First-principles data

## SnPO3F (space group Cc)
PBEsol results
highest longitudinal piezoelectric stress constant: 0.54 C/m²
d_h: 23.7 pC/N
maximum electromechanical coupling coefficient k_t²: 16.6 %
largest squared coupling factor of the thickness-shear mode: 19.2 %
highest e31,f of a substrate-clamped film: 0.18 C/m²
maximum piezoelectric energy-harvesting FOM (e31,f)²/(ε_0ε_r): 0.6 GPa